Compound, Symmetry, Case, Functional, Result, measured
monoclinic K₃Er₂YS₆, No. 12, -, r2SCAN+rVV10, ΔEf -2.21 eV per atom, -
orthorhombic Rb₂HfTeS₂, No. 63, -, HSE06 hybrid DFT, calculated minimum direct band gap 2.19 eV; calculated E_gap with SO coupling 2.14 eV; calculated direct band gap with SOC 2.14 eV, -
orthorhombic Ba₂Pt₈P, No. 38, -, r2SCAN meta-GGA, shear modulus 55.7 GPa; E-modulus 148 GPa; lateral contraction ratio ν 0.33; calculated density 14.5 g/cm^3; bulk modulus B 142 GPa; universal anisotropy 0.17, -
CoC2O4·2H2O, C2/c, -, r2SCAN+U+rVV10, rate of change of the band gap with pressure -78.0 meV/GPa; calculated slope of Eg versus the natural logarithm of volume 1.68 eV; calculated dE_g^dir/d ln V 1.63 eV; slope of ln(magnetic moment) vs. ln(volume) 0.00; bulk modulus B 21.6 GPa, -
monoclinic Ba₄RhAuCl₂, No. 10, -, HSE06 hybrid DFT, calculated band-gap energy 0.00 eV, -
cubic lutetium sesquioxide (Lu₂O₃), No. 206, -, rVV10, elastic constant C33 229 GPa; elastic constant C44 76.9 GPa; elastic constant C66 76.9 GPa, -
monoclinic RbCoIrCl₆, No. 5, -, r2SCAN+U+rVV10, magnetisation μ0M 0.14 T, -
rhombohedral LiCuF₂, No. 166, -, r2SCAN meta-GGA, calculated band-gap energy 2.19 eV, -
triclinic BaAu₂GeSe₃S, No. 1, calculated at 300 K, r2SCAN+rVV10, "median vg of heat-carrying phonons along the direction of lowest κ 0.82 km/s; median τph (heat carriers, lowest-κ direction) 11 ps", -
cubic TiRuRhAl, No. 216, p-type transport, HSE06 + SOC, largest ratio of power factor to scattering time at 300 K 8.9 ×10¹⁰ W/(m K² s); largest ratio of power factor to scattering time at 600 K 27 ×10¹⁰ W/(m K² s); largest ratio of power factor to scattering time at 900 K 51 ×10¹⁰ W/(m K² s), -
tetragonal CoAlGe, No. 129, -1% (110) biaxial strain, PET-OMat-S (machine-learned potential), lowest zone-center optical phonon frequency (negative if imaginary) 134.6 cm^-1, -
monoclinic C₄H₁₂CuN₂O₄, No. 14, at 0.5 GPa, PBEsol+U+SOC, total magnetic moment per atom 0.04 μB/atom, -
tetragonal Pd₅AlSn, No. 123, -, r2SCAN meta-GGA, ρλ product along the least favorable axis 17.3 ×10⁻¹⁶ Ω m², -
SrP5, P21/m, -, r2SCAN meta-GGA, single-crystal elastic constant C44 23.4 GPa; single-crystal elastic constant C55 22.6 GPa; single-crystal elastic constant C66 24.2 GPa; single-crystal elastic constant C15 -11.8 GPa; single-crystal elastic constant C25 -7.5 GPa; single-crystal elastic constant C35 -11.1 GPa, -
rhombohedral LuIn(BO₃)₂, No. 148, -, r2SCAN + SOC, valence-band spin splitting 0.00 meV; coefficient α of the SOC-induced valence-band spin splitting 0.00 eV Å; CB spin splitting 0.00 meV; spin-splitting coefficient α for conduction electrons 0.00 eV Å, -
triclinic dialuminium titanium pentaoxide (Al₂TiO₅), No. 2, -, r2SCAN meta-GGA, ΔEf -3.27 eV per atom, Al2TiO5 (Cmcm): formation enthalpy -2625.5 kJ/mol (298 K)
n = 2 Ruddlesden–Popper Sr₃Ti₂O₇, -, -, DD-r2SCANH with spin-orbit coupling, calculated band-gap energy 4.08 eV, band gap 3.2 eV (layered perovskite)
trigonal MgNiCoF₆, No. 163, -, r2SCAN+U, absolute difference between majority- and minority-spin VBM energies 0.69 eV; onset of opposite-spin states above the bottom of the conduction band 0.17 eV, -
tetragonal Ti₄Al, No. 87, -, DFT (PBEsol), "bulk resistivity × MFP, c direction 12.66 10⁻¹⁶ Ω m²", -
triclinic Mg₂Co₃O₈, No. 2, calculated at 300 K, r2SCAN+U, 50% thermal conductivity accumulation frequency 105 cm^-1; 90% thermal conductivity accumulation frequency 216 cm^-1, -
C18H22Cl4N10O3Re2, C2/m, -, r2SCAN+rVV10 shifted to the HSE06 gap, calculated excess of the optical onset over the energy gap 0.02 eV; direct optical absorption onset E_onset at 10 μm⁻¹ 4.32 eV; direct contribution to the absorption coefficient at 589 nm 0.00 per μm; theoretical maximum power conversion efficiency of a 0.5 μm thick solar cell from direct absorption 2.0 %, -
inverse perovskite Dy₃InN(110) surface, -, "terminated by half a layer of Dy, with DyInN beneath", r2SCAN meta-GGA, workfunction 2.70 eV, -
wurtzite boron monophosphide, -, electrons as charge carriers, HSE06 + SOC, Seebeck coefficient at 900 K and a carrier concentration of 1e+18 cm⁻³ -624 uV/K; Seebeck coefficient at 900 K and a carrier concentration of 1e+19 cm⁻³ -428 uV/K; Seebeck coefficient at 900 K and a carrier concentration of 1e+20 cm⁻³ -251 uV/K; Seebeck coefficient at 900 K and a carrier concentration of 1e+21 cm⁻³ -118 uV/K, -
CaAl12Si4O27, P-3, -, r2SCAN meta-GGA, "ab-plane hole mass 7.7 m0; c-axis hole mass mh,c 10 m0", -